Q: What does DFT-r2SCAN give for Au4BaSr5 (space group C2/m, monoclinic)?
A: The shear modulus is 10.4 GPa, the Young's modulus is 27.8 GPa, the Poisson ratio is 0.34, the density is 6.60 g/cm³, the hydrostatic bulk modulus is 28.0 GPa and the universal anisotropy index is 2.7.

Q: What does DFT-r2SCAN give for AgLa2Pd3Zn4 (space group P-4m2, tetragonal)?
A: The shear modulus is 14.7 GPa, the Young's modulus is 41.8 GPa, the Poisson ratio is 0.42, the density is 8.16 g/cm³, the hydrostatic bulk modulus is 91.2 GPa and the universal anisotropy index is 1.8.